DFT results

compound & symmetry & theory & unit cell volume (Z = 2) [Å³] \\
\hline
SrMnTc$_2$O$_6$ & Pmc2$_1$ & r2SCAN+U & 232.2 \\